DFT results

- Nb$_{2}$TaC$_{2}$ (R$\bar{3}$m, No. 166): r²SCAN volume of the unit cell (hexagonal axes) 193.4 Å³, number of atoms in the cell 15
- Mn$_{3}$Si (Pm$\bar{3}$m, No. 221): r²SCAN cell volume 50.31 Å³, number of formula units Z 1
- ordered Mg$_{0.25}$Zn$_{0.75}$O (I$\bar{4}$2m, No. 121): PBE conventional cell volume 197.3 Å³, number of atoms in the cell 16
- Bi$_{5}$Sc$_{9}$O$_{5}$ (P$\bar{1}$, No. 2): r2SCAN+rVV10 cell volume (38 atoms) 738.0 Å³
- wurtzite GaAs: WC unit cell volume (4 atoms) 92.03 Å³, volume per atom 23.01 Å³
- Be$_{9}$Tc$_{2}$Sc (P6$_{3}$/mmc, No. 194): r²SCAN cell volume V 236.2 Å³, number of formula units Z 2
- Ta$_{2}$BaCsS$_{6}$ (Cm, No. 8): r²SCAN conventional cell volume 1022 Å³, number of atoms in the cell 40, volume per atom 25.56 Å³
- AgPdSrBa (Amm2, No. 38): LDA unit cell volume 228.2 Å³, number of formula units Z 2
- PtAg (R-3m): PET-OMat-S (machine-learned potential) cell volume V (hexagonal axes) 196.9 Å³, number of formula units Z 6
- Au (Fm$\bar{3}$m, No. 225): TPSS conventional cell volume (4 atoms) 69.83 Å³
- Sc4InN3 (P63/mmc): r2SCAN+rVV10 cell volume (Z = 2) 225.3 Å³, volume per atom 14.08 Å³
- Na5LiNi2(CO3)2(PO4)2 (Pm): r2SCAN+U unit cell volume (26 atoms) 291.5 Å³, volume per atom 11.21 Å³